Computed values

When the Mo-Ni-Pd compound MoNiPd (Imm2) is calculated with r²SCAN, the volume of the conventional unit cell is 80.94 Å³ and the number of formula units Z is 2.

When KCu₄S₄ (potassium copper sulfide) (P3̄m1) is calculated with r²SCAN, the cell volume (9 atoms) is 161.5 Å³.

When TiV₃O₆ (titanium vanadium oxide) (R3) is calculated with HSE06, the conventional cell volume (hexagonal axes) is 306.0 Å³ and the number of atoms in the cell is 30.

When C (Fd-3m) is calculated with GGA-PBE, the unit cell volume is 46.32 Å³ and the number of atoms in the cell is 8.

We ran Stillinger-Weber (force field) on ordered ZnS₀.₅Te₀.₅ (R3m) and found that its cell volume V (hexagonal axes, 12 atoms) is 291.4 Å³.

When Cs4PbMnS4 (I222) is calculated with GGA-PBE, the unit cell volume (Z = 2) is 746.0 Å³.

We ran SevenNet-l3i5 (machine-learned potential) on Tl₃CeF₆ (thallium cerium fluoride) (Fm3̄m) and found that its cell volume V is 948.8 Å³, its number of formula units Z is 4 and its volume per atom is 23.72 Å³.

We ran r²SCAN on Ra₂PdTeO₆ (Fm3̄m) and found that its cell volume is 592.0 Å³ and its number of formula units Z is 4.

When Ta3N (P-6m2) is calculated with HISS, the unit-cell volume (4 atoms) is 58.51 Å³ and the volume per atom is 14.63 Å³.

When HfVO₄ (hafnium vanadium oxide) (I4₁md) is calculated with r²SCAN, the unit cell volume is 266.7 Å³ and the number of formula units Z is 4.

We ran HSE06 on LuHOSe (P21/m) and found that its unit cell volume (Z = 2) is 128.6 Å³ and its volume per atom is 16.07 Å³.

We ran PET-OMat-S (machine-learned potential) on LaCuAg₃Si₂ (lanthanum copper silver silicide) (Amm2) and found that its unit-cell volume (14 atoms) is 258.6 Å³.

When the Fe-Pb compound FePb₂ (Fmmm) is calculated with HSE06, the cell volume V is 568.6 Å³ and the number of formula units Z is 8.

When InBSb₂ (Pmma) is calculated with rev-vdW-DF2, the unit cell volume (8 atoms) is 212.2 Å³.

When Pt (Fm3̄m) is calculated with r²SCAN, the unit-cell volume (4 atoms) is 61.15 Å³.

We ran r²SCAN+rVV10 on Na₂Ba₉Sn₃O₄ (sodium barium tin oxide) (Cmmm) and found that its unit cell volume (36 atoms) is 1092 Å³.

When NaAg2AlCl6 (Fm-3m) is calculated with GGA-PBEsol, the volume of the conventional unit cell is 907.6 Å³ and the number of formula units Z is 4.

When YTaO₄ (yttrium tantalum oxide) (I4̄m2) is calculated with revPBE, the volume of the unit cell is 182.6 Å³ and the number of atoms in the cell is 12.

When Cs₂SnF₄ (cesium tin fluoride) (Cmcm) is calculated with r²SCAN, the unit-cell volume (Z = 4) is 727.4 Å³.

When Mg₆ZnSe₃Te₄ (R3m) is calculated with PET-MAD-S 1.6 (machine-learned potential), the volume of the unit cell (hexagonal axes, Z = 3) is 1248 Å³.

We ran r²SCAN on the Nb-W-Mo compound Nb₃W₃Mo₂ (Immm) and found that its unit cell volume is 263.5 Å³ and its number of formula units Z is 2.

When HfMoS₃Te (P3m1) is calculated with HSE06+D3(BJ), the volume of the conventional unit cell is 118.1 Å³ and the number of atoms in the cell is 6.

When GeSbTe3 (R3m) is calculated with r²SCAN+rVV10, the conventional cell volume (hexagonal axes, 15 atoms) is 451.1 Å³.

We ran PET-OMAD-S (machine-learned potential) on B₄NP₂As (Pmm2) and found that its cell volume V (Z = 1) is 84.33 Å³.

When Al2GaTe3 (C2/m) is calculated with GGA-PBEsol, the unit cell volume (24 atoms) is 587.2 Å³.

When MgAl₂Se₄ (magnesium aluminum selenide) (Cccm) is calculated with BLYP, the volume of the conventional unit cell (28 atoms) is 725.1 Å³.

We ran PET-OMat-S (machine-learned potential) on Pb₄Cd₂Se₅Te (P3̄m1) and found that its volume of the conventional unit cell is 344.7 Å³ and its number of formula units Z is 1.

When CaSnHgO₂Cl₂ (Cm) is calculated with MACE-MPA-0 (machine-learned potential), the volume of the unit cell is 293.8 Å³, the number of atoms in the cell is 14 and the volume per atom is 20.99 Å³.

We ran GGA-PBEsol on the Hf-V compound HfV₃ (P4/nmm) and found that its cell volume V is 120.2 Å³ and its number of atoms in the cell is 8.

When the La-Pt-Ga compound LaPtGa₃ (Fmm2) is calculated with r²SCAN, the cell volume V (20 atoms) is 401.4 Å³.

When the Mg-Rh-Al compound Mg₃Rh₄Al (P4/mmm) is calculated with PET-OMat-S (machine-learned potential), the cell volume V (Z = 1) is 117.9 Å³.

When YRhP (P-62m) is calculated with r²SCAN+SOC, the conventional cell volume (Z = 3) is 153.9 Å³ and the volume per atom is 17.10 Å³.